Simulation summary

We ran DFT-r2SCAN on the (11-20) surface plane of Cu2InGaO4 (copper indium gallium oxide) (space group No. 164) (remark: on (11−20), N next to In, H to O) and found that its barrier to splitting adsorbed NH3 in r2SCAN is 0.41 eV and its transition-state energy for splitting NH3 in r2SCAN is -0.845 eV. When the (010) surface of Sc5AsS4 (space group Immm) is calculated with DFT-r2SCAN (remark: on (010), N next to Sc, H to As and Sc), the barrier to splitting adsorbed NH3 in r2SCAN is 1.68 eV, the barrier to splitting gaseous NH3 in r2SCAN is 0.75 eV and the transition-state energy for splitting NH3 in r2SCAN is 0.748 eV.